Simulation summary

Formula, Symmetry, Functional, Result
C4H8N2O2S, P-1, r2SCAN+rVV10, C45 -1.6 GPa; C46 -2.3 GPa; C56 -1.4 GPa
arsenic oxytrifluoride (AsOF3), P1, r2SCAN+rVV10, C45 -1.3 GPa; C46 -2.0 GPa; C56 1.1 GPa
La2CoAg, P21/m, r2SCAN meta-GGA, C11 64.1 GPa; C12 36.4 GPa; C13 32.3 GPa; C22 57.1 GPa; C23 34.3 GPa; C33 63.8 GPa
iron(II) sulfide (FeS), Cmme, r2SCAN+rVV10, C44 15.0 GPa; C55 13.2 GPa; C66 22.6 GPa
InVF2, R-3m, r2SCAN+U+rVV10, C11 80.5 GPa; C12 36.9 GPa; C13 14.2 GPa; C33 21.8 GPa; C44 0.5 GPa; C14 -0.2 GPa
Ta4FePt, P4/mcc, r2SCAN meta-GGA, C11 321 GPa; C12 182 GPa; C13 161 GPa; C33 424 GPa; C44 85.4 GPa; C66 48.7 GPa
AlB2-type DyGa2, -, r2SCAN meta-GGA, C11 200 GPa; C12 62.1 GPa; C13 33.1 GPa; C33 126 GPa; C44 60.1 GPa
TbZnSn, P63/mmc, r2SCAN meta-GGA, C11 154 GPa; C12 48.0 GPa; C13 44.9 GPa; C33 85.8 GPa; C44 61.0 GPa